Within r²SCAN with HSE06 band edges, Ti replacing Ta in M'-type yttrium tantalate (in the growth that favours it most) (remark: further charges may be stable) is found to have an E_f(q = +1, EF = E_VBM) of 0.65 eV, an E_f(q = 0, EF = E_VBM) of 1.65 eV, an E_f(q = -1, EF = E_VBM) of 2.68 eV and an E_f(q = -2, EF = E_VBM) of 7.99 eV.
Within r²SCAN+rVV10 with HSE06 band edges, Fe on Zn's site in Zn4TeSe3 (P-43m) (in the growth that favours it most) is found to have an E_f(q = +1, EF = E_VBM) of -0.20 eV, an E_f(q = 0, EF = E_VBM) of 0.37 eV and an E_f(q = -1, EF = E_VBM) of 2.43 eV.
Ni replacing Cu in monoclinic Cu2SiS3 (Cc, no. 9) (site 4a at 0 0.25 0.5, in the growth that favours it most) was studied in r²SCAN with HSE06 band edges, where its E_f(q = +1, EF = E_VBM) equals 0.29 eV, its E_f(q = 0, EF = E_VBM) equals 1.03 eV and its E_f(q = -1, EF = E_VBM) equals 2.70 eV.
A missing O atom in tetragonal MgAgAsO4 (I-4, no. 82) (in equilibrium with the phases into which the crystal would decompose) was studied in r²SCAN with HSE06 band edges (remark: further charges may be stable), where its E_f(q = +1, EF = E_VBM) equals 1.09 eV and its E_f(q = 0, EF = E_VBM) equals 2.07 eV.
K replacing Ba in orthorhombic CuYBaTe3 (Cmcm, no. 63) (in the growth that favours it most) was studied in r²SCAN+rVV10 with HSE06 band edges, where its E_f(q = 0, EF = E_VBM) equals 0.35 eV and its E_f(q = -1, EF = E_VBM) equals 0.37 eV.
Al replacing Si in β-silicon nitride (P6_3/m, no. 176) (in the growth that favours it most) was studied in r²SCAN with HSE06 band edges, where its E_f(q = 0, EF = E_VBM) equals 2.00 eV and its E_f(q = -1, EF = E_VBM) equals 2.87 eV.
Interstitial Ru in cubic Sc2O3 (Ia-3) (in the growth that favours it most) was studied in r²SCAN with HSE06 band edges (remark: further charges may be stable), where its E_f(q = +4, EF = E_VBM) equals -4.05 eV, its E_f(q = +3, EF = E_VBM) equals -3.48 eV and its E_f(q = 0, EF = E_VBM) equals 6.30 eV.
N replacing S in tetragonal AlHg2CuS4 (I-4, no. 82) (in the growth that favours it most) was studied in r²SCAN with HSE06 band edges, where its E_f(q = +2, EF = E_VBM) equals 3.25 eV and its E_f(q = -1, EF = E_VBM) equals 3.79 eV.
Within r²SCAN+rVV10 with HSE06 band edges, a Cu-on-Zn antisite in kesterite-type ZnCu2GeTe4 (in the growth that favours it most) is found to have an E_f(q = 0, EF = E_VBM) of 0.27 eV and an E_f(q = -1, EF = E_VBM) of 0.29 eV.
Within r²SCAN+rVV10 with HSE06 band edges, Li on Ca's site in Ca2Bi2Se5 (P-3m1) (in the growth that favours it most) is found to have an E_f(q = 0, EF = E_VBM) of 0.50 eV and an E_f(q = -1, EF = E_VBM) of 0.51 eV.
Li replacing Ca in rhombohedral calcium cyanamide (R-3m, no. 166) (in the growth that favours it most) was studied in r²SCAN with HSE06 band edges (remark: further charges may be stable), where its E_f(q = 0, EF = E_VBM) equals 2.84 eV and its E_f(q = -1, EF = E_VBM) equals 3.79 eV.
Within r²SCAN with HSE06 band edges, Zr replacing La in tetragonal lanthanum oxytelluride (I4/mmm, no. 139) (in the growth that favours it most) is found to have an E_f(q = +1, EF = E_VBM) of -1.06 eV, an E_f(q = 0, EF = E_VBM) of 0.77 eV and an E_f(q = -1, EF = E_VBM) of 3.50 eV.